Computed values

formula & space group & theory & result \\
\hline
tetragonal In3Ru & P4_2/mnm & PET-OMAD-S (machine-learned potential) & conventional cell volume 352.1 Å³; number of atoms in the cell 16; volume per atom 22.01 Å³ \\
rhombohedral TiSrO3 & R3m & PET-MAD-S 1.6 (machine-learned potential) & conventional cell volume (hexagonal axes) 179.3 Å³; number of atoms in the cell 15 \\
SrZnO2 & P4/mmm & DFT (PBEsol) & conventional cell volume (Z = 1) 54.61 Å³ \\
orthorhombic W2Nb & Cmmm & PET-MAD-S 1.6 (machine-learned potential) & conventional cell volume 199.4 Å³; number of formula units Z 4; volume per atom 16.61 Å³ \\
cubic Ni3S4 & Fd-3m & r2SCAN meta-GGA & conventional cell volume 827.4 Å³; number of formula units Z 8 \\
Ca3MnCuO5 & Imm2 & HSE06 hybrid DFT & conventional cell volume 246.3 Å³; number of atoms in the cell 20 \\
orthorhombic TiBaO3 & - & r2SCAN+rVV10 & conventional cell volume 128.3 Å³; number of formula units Z 2 \\
hexagonal In2Hf5B8 & P-6m2 & r2SCAN meta-GGA & conventional cell volume (Z = 2) 376.8 Å³ \\
scheelite SrWO4 & I41/a & r2SCAN meta-GGA & conventional cell volume (24 atoms) 352.1 Å³; volume per atom 14.67 Å³ \\
tetragonal SnGa4Ir5 & I4mm & r2SCAN meta-GGA & conventional cell volume 299.8 Å³; number of formula units Z 2 \\
tetragonal In4Sr & I4/mmm & HSE06 hybrid DFT & conventional cell volume (Z = 2) 295.4 Å³ \\
monoclinic C7H4Cl2O & P2_1 & r2SCAN+D3(BJ) & conventional cell volume (28 atoms) 342.5 Å³ \\
monoclinic ZrHfBr8 & P2 & rev-vdW-DF2 & conventional cell volume 323.4 Å³; number of formula units Z 1; volume per atom 32.34 Å³ \\
CsNdCdTe3 & Cmcm & r2SCAN meta-GGA & conventional cell volume 958.6 Å³; number of formula units Z 4 \\
elpasolite AlKRb2F6 & - & DFT (PBE) & conventional cell volume 687.6 Å³; number of formula units Z 4 \\
hexagonal Nb2TaN3 & P-62m & r2SCAN meta-GGA & conventional cell volume (6 atoms) 65.04 Å³ \\
rhombohedral Sc2MgSiO6 & R-3 & PET-OMat-S (machine-learned potential) & conventional cell volume (hexagonal axes, Z = 3) 305.3 Å³ \\
orthorhombic HfCs2Br2Cl3I & Fmm2 & PET-OMat-S+D3(BJ) (machine-learned potential) & conventional cell volume 1281 Å³; number of formula units Z 4 \\
anti-Ruddlesden-Popper Ca4Sb2O & I4/mmm & DFT-LDA & conventional cell volume 335.2 Å³; number of formula units Z 2 \\
tetragonal YSiS & P4/nmm & r2SCAN meta-GGA & conventional cell volume 121.3 Å³; number of atoms in the cell 6; volume per atom 20.22 Å³ \\
orthorhombic MnBiBa2S5 & Cmc2_1 & r2SCAN+rVV10 & conventional cell volume 952.2 Å³; number of atoms in the cell 36; volume per atom 26.45 Å³ \\
trigonal NbHf5N6 & P-3m1 & DFT (PBE) & conventional cell volume (12 atoms) 138.2 Å³ \\
Cr3C2 & Pnma & r2SCAN+D3 & conventional cell volume 175.8 Å³; number of atoms in the cell 20 \\
rhombohedral WYN3 & R3c & r2SCAN meta-GGA & conventional cell volume (hexagonal axes, 30 atoms) 366.9 Å³ \\